DFT results

formula & space group & case & theory & avg. transverse strain εT [%] \\
\hline
magnesium zinc oxide (MgZnO2) & P3m1 & under uniaxial strain of +4.5% in the [0001] direction & DFT-r2SCAN & -1.306 \\